{"formula": "Ni4AgCuSn2", "sg": "P4/mmm, tetragonal", "xc": "GGA-PBEsol", "unit cell volume [Å³]": 107.8, "number of atoms in the cell": 8}
{"formula": "Ba3Zn3(TeO6)(PO4)2", "sg": "P321, trigonal", "xc": "r2SCAN+rVV10", "cell volume [Å³]": 325.2, "number of formula units Z": 1}
{"formula": "Sc2AlGa", "sg": "Fm-3m, cubic", "xc": "HSE", "cell volume V [Å³]": 303.9, "number of formula units Z": 4}
{"formula": "TiMoSi4", "sg": "F222, orthorhombic", "xc": "GGA-PBEsol", "conventional cell volume [Å³]": 324.2, "number of atoms in the cell": 24}
{"formula": "TiZrGe2Si2", "sg": "F222, orthorhombic", "xc": "PET-OMAD-S (machine-learned potential)", "unit cell volume [Å³]": 380.7, "number of formula units Z": 4}
{"formula": "defect chalcopyrite HgAl2S4", "xc": "r2SCAN+D4", "volume of the unit cell (14 atoms) [Å³]": 313.5}
{"formula": "MnFe3", "sg": "P6_3/mmc, hexagonal", "xc": "GGA-PBEsol", "remark": "doubtful", "cell volume V (8 atoms) [Å³]": 80.01}
{"formula": "(SCl2)(POCl3)", "sg": "P2_1/m, monoclinic", "xc": "r2SCAN+rVV10", "cell volume V [Å³]": 403.8, "number of atoms in the cell": 16, "volume per atom [Å³]": 25.24}
{"formula": "Cd6TiO8", "sg": "Fm-3m, cubic", "xc": "LDA+U", "unit cell volume (Z = 4) [Å³]": 772.3}
{"formula": "Mg5MoRh6", "sg": "Immm, orthorhombic", "xc": "r²SCAN", "unit cell volume [Å³]": 354.0, "number of formula units Z": 2}
{"formula": "Fe2AgGe", "sg": "P-3, trigonal", "xc": "r²SCAN", "unit cell volume [Å³]": 1028, "number of atoms in the cell": 72}
{"formula": "MgSiO3 (magnesium metasilicate)", "sg": "Pm-3m, cubic", "xc": "HSE", "cell volume [Å³]": 42.48, "number of atoms in the cell": 5}
{"formula": "Cu3Si2", "sg": "R-3m", "xc": "HSE", "volume of the unit cell (hexagonal axes) [Å³]": 189.2, "number of formula units Z": 3, "volume per atom [Å³]": 12.62}
{"formula": "Sr4Sb3", "sg": "I-43d", "xc": "r2SCAN+rVV10", "unit cell volume [Å³]": 983.4, "number of atoms in the cell": 28}
{"formula": "InGa5Te3Se3", "sg": "Cm", "xc": "PET-OMAD-S+D3(BJ) (machine-learned potential)", "cell volume [Å³]": 620.5, "number of atoms in the cell": 24}
{"formula": "HfWTi3C5", "sg": "R3m, rhombohedral", "xc": "PET-MAD-S 1.6 (machine-learned potential)", "cell volume V (hexagonal axes, 30 atoms) [Å³]": 320.7}
{"formula": "Ca2SbI", "sg": "P3m1, trigonal", "xc": "GGA-PBE", "unit-cell volume [Å³]": 158.3, "number of formula units Z": 1}
{"formula": "FeCo3B2", "sg": "Fmm2, orthorhombic", "xc": "r²SCAN", "unit cell volume (24 atoms) [Å³]": 209.7, "volume per atom [Å³]": 8.738}
{"formula": "RbInTe2", "sg": "I4/mcm", "xc": "r²SCAN", "unit cell volume [Å³]": 598.4, "number of atoms in the cell": 16}
{"formula": "VPtGe", "sg": "P2_1/m, monoclinic", "xc": "HSE", "unit-cell volume [Å³]": 85.86, "number of atoms in the cell": 6, "volume per atom [Å³]": 14.31}
{"formula": "rutile GeO2", "sg": "P42/mnm", "xc": "rigid-ion Morse (force field)", "volume of the unit cell [Å³]": 56.42, "number of atoms in the cell": 6, "volume per atom [Å³]": 9.403}
{"formula": "WMo2", "sg": "P4/mmm, tetragonal", "xc": "DFT-LDA", "unit cell volume [Å³]": 90.70, "number of formula units Z": 2, "volume per atom [Å³]": 15.12}
{"formula": "Sr2Mg12Sn7", "sg": "P-6, hexagonal", "xc": "r²SCAN", "unit cell volume (Z = 1) [Å³]": 534.9}
{"formula": "CTeO5", "sg": "P-1, triclinic", "xc": "r2SCAN+rVV10", "volume of the conventional unit cell [Å³]": 172.6, "number of atoms in the cell": 14}
{"formula": "In4GaPAs4", "sg": "Imm2, orthorhombic", "xc": "SevenNet-0 (machine-learned potential)", "cell volume V [Å³]": 552.7, "number of formula units Z": 2}
{"formula": "RePd2", "sg": "Cmcm, orthorhombic", "xc": "r2SCAN+SOC", "conventional cell volume [Å³]": 175.3, "number of atoms in the cell": 12, "volume per atom [Å³]": 14.61}
{"formula": "La5InAl4", "sg": "P4/mmm", "xc": "r²SCAN", "unit-cell volume (10 atoms) [Å³]": 283.9, "volume per atom [Å³]": 28.39}
{"formula": "Lu2S3 (lutetium sesquisulfide)", "sg": "R-3c, rhombohedral", "xc": "r²SCAN", "unit cell volume (hexagonal axes) [Å³]": 710.5, "number of atoms in the cell": 30}
{"formula": "YNbN2", "sg": "Cm, monoclinic", "xc": "GGA-PBE", "cell volume [Å³]": 298.6, "number of formula units Z": 6}
{"formula": "NaMoO3F", "sg": "P2_1/m, monoclinic", "xc": "r²SCAN", "volume of the conventional unit cell [Å³]": 161.4, "number of atoms in the cell": 12}
{"formula": "Zn2PtO4", "sg": "Cmmm, orthorhombic", "xc": "r²SCAN", "volume of the unit cell (Z = 2) [Å³]": 159.2, "volume per atom [Å³]": 11.37}
{"formula": "RhPdAuSn", "sg": "Pmmm, orthorhombic", "xc": "r²SCAN", "unit cell volume (Z = 1) [Å³]": 65.56}